monoclinic GaCuMgCa (C2/m) | r2SCAN | worst-axis resistivity scaling figure of merit ρ0 × λ: 22.8 ×10⁻¹⁶ Ω m²
2H-AlAgO2(10-10) slab, film 5.0 angstroms in thickness | HISS | surface ionization potential: 6.16 eV
monoclinic ZnCd3Te4 (Pm), neutral tellurium vacancy defect (v_Te) (site 3 of 4), 32-atom supercell, elemental reference states | r2SCAN | energy of formation: 2.84 eV
orthorhombic MgAg5S4 (Immm) | r2SCAN | ε2^inter(3 eV): 3.9 | ε2^inter(5 eV): 8.0
cubic Zn2YMg (Fm-3m) | r2SCAN | crystal density: 5.181 g/cm^3 | average nearest-neighbour interatomic distance: 2.939 Å | a: 6.788 Å | average distance from the Zn site to its 8 nearest neighbors: 2.939 Å
orthorhombic SnZn2SiN4 (Pmn2_1), tin vacancy defect (v_Sn), μi fixed by the host's decomposition phases | r2SCAN with HSE06 band edges | defect formation energy at the valence band maximum (q = +4): 4.34 eV | defect formation energy at the valence band maximum (q = +3): 3.70 eV | defect formation energy at the valence band maximum (q = +2): 4.44 eV | defect formation energy at the valence band maximum (q = +1): 5.96 eV | defect formation energy at the valence band maximum (q = -1): 8.00 eV | defect formation energy at the valence band maximum (q = -2): 9.67 eV
orthorhombic GaZnHf2 (Amm2) | r2SCAN | stiffness coefficient c44: 83.0 GPa | stiffness coefficient c55: 84.9 GPa | stiffness coefficient c66: 130 GPa
TiSi2 (001) [Cmcm] deposited on monoclinic HfO2 (10-1) | r2SCAN+rVV10 (remark: this method failed a lab check: work of separation) | interface separation energy: 1.31 J m⁻²
monoclinic AgKO2 (C2/m) | HSE06 | theoretical smallest direct gap: 3.041 eV | E − E(Pmmm): -0.140 meV/atom
monoclinic BiYTe3 (P2_1/m) | r2SCAN shifted to the HSE06 gap with spin–orbit coupling | theoretical absorption onset energy minus bandgap: 0.33 eV | optical absorption edge at 10 μm⁻¹ (direct transitions only): 1.26 eV | coefficient of direct absorption for 589 nm light: 24 per μm | maximum theoretical PV efficiency for a 0.5-micrometer-thick absorber (direct absorption only): 15.8 %
monoclinic Zn2Cd3Se4Te (Cm), under 6 GPa pressure | HSE06 | frequency of the lowest Γ-point optical mode (negative values denote imaginary frequencies): 30.45 cm⁻¹
cubic Y2O3 (Ia-3), hydrogen-vacancy pair (H_i–v_O) | r2SCAN (remark: the atom fills the vacancy) | binding energy ((v_O-H_i)⁺ formed from v_O²⁺ + H_i⁻, energy cost of separating the pair): 2.61 eV
rhombohedral SnInRh3Se2 (R-3m) | r2SCAN with spin–orbit coupling (remark: The undoped crystal's own electrons and holes change the coefficient by 10 μV/K or more up to 10²⁰ per cm³ at 300 K, up to 10²¹ at 600 K and up to 10²¹ at 900 K, and the second set's often at heavier doping and lower temperature too. Those values, of which some even have their sign reversed, hang on the overlap, and on giving electrons and holes the same relaxation time. r2SCAN can close a real gap. HSE06 gives these bands no gap) | thermopower S (undoped, a direction, 300 K): -19 μV/K | thermopower S (undoped, a direction, 600 K): -21 μV/K | thermopower S (undoped, a direction, 900 K): -15 μV/K | Seebeck coefficient along c at zero doping and T = 300 K: -14 μV/K | Seebeck coefficient along c at zero doping and T = 600 K: -7 μV/K | Seebeck coefficient along c at zero doping and T = 900 K: 5 μV/K
rhombohedral RhK2Te3O12 (R-3m) | r2SCAN | ΔE to next VB (same spin): 0.24 eV
monoclinic Zn3Ag6Au2Cd (C2/m) | r2SCAN | average volume per atom: 16.8 Å³ per atom
a-Si-Te (50 at.% Te, balance Si) | r2SCAN+rVV10 (remark: a learned potential made the glass) | average Z*(Si): 1.02 e | average Z*(Te): -1.02 e